With r2SCAN, we obtain for Al migration by the vacancy mechanism in W in Im-3m (bcc, on W's site, paired with a vacancy of W) a migration barrier (in all three dimensions) of 2.13 eV, a top of the highest hop in which the guest moves of 0.68 eV, an activation energy of diffusion of 5.55 eV, a vacancy formation energy of 3.67 eV and a solute-vacancy binding energy (positive if they attract) of 0.25 eV.
With r2SCAN, we obtain for Al migration by the interstitial mechanism in Si3N4 in P63/m (β-phase, charge +3) a migration barrier (along [0 0 1]) of 0.24 eV.
With r2SCAN on a learned potential's paths, we obtain for Ca migration by the vacancy mechanism in CaGa4O7 in C2/c (charge: 2, path: the easiest) a migration barrier of 3.33 eV.
With r2SCAN on a learned potential's paths, we obtain for Si vacancy (V_{Si}) diffusion in C49 zirconium disilicide (path: the easiest) a migration barrier of 0.33 eV.
Calculations on diffusion of interstitial Br in GaN (gallium nitride) (1+ charge state) with r2SCAN (remark: In r2SCAN a form with the displaced host atom further from the guest, or the host further rearranged, lies up to 0.2 eV below the lowest compact form; this method missed its lab check) yield a migration barrier (within the (0 0 1) plane) of 1.14 eV.
With HSE06, we obtain for diffusion of interstitial Na in bixbyite yttrium oxide (1+ charge state) (remark: this method missed its lab check) a migration barrier (in all three dimensions) of 1.08 eV.
Calculations on C migration by the interstitial mechanism in LiTaO3 in R3c (rhombohedral, charge +4) with HSE06 (remark: In r2SCAN a form with the displaced host atom further from the guest, or the host further rearranged, lies up to 0.2 eV below the lowest compact form) yield a migration barrier (in all three dimensions) of 1.67 eV.
Calculations on diffusion of interstitial Ga in ZnSe (zinc selenide) (1+ charge state) with RPA+ on r2SCAN's orbitals (remark: this method missed its lab check) yield a migration barrier (in all three dimensions) of 0.68 eV.
With r2SCAN, we obtain for diffusion of interstitial Cr in zinc-blende boron nitride (neutral charge state) (remark: At the highest saddle the closed shell isn't the lowest electronic state; this method missed its lab check) a migration barrier (in all three dimensions) of 4.39 eV.
Calculations on diffusion of interstitial Cl in ordered zinc-blende InGaAs2 in P-4m2, #115 (1- charge state) with HSE06 (remark: The lowest form's or the saddle's largest moves, in the smaller cell and then in HSE06, add up to over 0.8 Å, so HSE06's value is less sure) yield a migration barrier (within the (0 0 1) plane) of 0.51 eV.
Calculations on V migration by the interstitial mechanism in SiGe in F-43m (ordered zinc-blende, charge +2, unpaired electrons: 3) with r2SCAN yield a migration barrier (in all three dimensions) of 1.45 eV.
With r2SCAN+rVV10 on a learned potential's paths, we obtain for Rb migration by the vacancy mechanism in RbThSe2F in P21/m (charge: 1, path: the easiest) a migration barrier of 0.84 eV.
With r2SCAN, we obtain for diffusion of interstitial Ti in monoclinic hafnium oxide (2+ charge state) (remark: If the spin changes on the way, to 2 unpaired electrons, the barrier in r2SCAN could be as low as 2.66 eV; If the spin changes on the way, to 2 unpaired electrons, the barrier in HSE06 could be as low as 2.61 eV; this method missed its lab check) a migration barrier (along [1 0 1]) of 2.81 eV.
With RPA+ on r2SCAN's orbitals, we obtain for V migration by the interstitial mechanism in GaAs (zinc-blende, charge +2, unpaired electrons: 3) a migration barrier (in all three dimensions) of 1.47 eV.
With HSE06, we obtain for diffusion of interstitial Hf in Ge (germanium) (2+ charge state, unpaired electrons: 2) a migration barrier (in all three dimensions) of 1.67 eV.
Calculations on Li migration by the vacancy mechanism in Li3NbO4 in I-43m (charge: 1, path: the easiest) with HSE06 on a learned potential's paths yield a migration barrier of 0.50 eV.
Calculations on diffusion of interstitial H in zircon-type ZrSiO4 (1- charge state) with CCSD(T) embedded in RPA+ (remark: this method missed its lab check) yield a migration barrier (in all three dimensions) of 0.35 eV.
With r2SCAN, we obtain for La migration by the interstitial mechanism in ZnS (zinc-blende, charge +3) (remark: this method missed its lab check) a migration barrier (in all three dimensions) of 0.90 eV.
With HSE06, we obtain for diffusion of interstitial Au in orthorhombic yttrium fluoride in Pnma, #62 (3+ charge state) a migration barrier (in all three dimensions) of 1.65 eV.
Calculations on migration of the Ga_{Al}–V_{Al} pair in θ-alumina in C2/m, #12 (3- charge state) with r2SCAN yield a migration barrier (along [0 1 0]) of 2.56 eV, a top of the highest hop in which the guest moves of 2.56 eV, a upper bound on the migration barrier (within the (1 0 0) plane) of 2.80 eV and a upper bound on the migration barrier (in all three dimensions) of 2.99 eV.
Calculations on diffusion of interstitial In in AlAs (aluminum arsenide) (1+ charge state) with HSE06 yield a migration barrier (in all three dimensions) of 0.63 eV.
Calculations on diffusion of interstitial Au in zircon-type hafnium silicate in I41/amd, #141 (1- charge state) with r2SCAN yield a migration barrier (along [0 0 1]) of 0.39 eV and a upper bound on the migration barrier (in all three dimensions) of 1.04 eV.
With CCSD(T) embedded in RPA+, we obtain for diffusion of interstitial Ni in monoclinic zirconia (neutral charge state) (remark: this method missed its lab check) a migration barrier (within the (1 0 0) plane) of 1.72 eV.
With r2SCAN, we obtain for migration of the S_{C}–V_{C} pair in diamond-cubic carbon in Fd-3m, #227 (neutral charge state) (remark: The program warned of excitonic_instability at the lowest form or on the highest hop, so an electronic state may not be the lowest) a migration barrier (in all three dimensions) of 8.01 eV and a top of the highest hop in which the guest moves of 8.01 eV.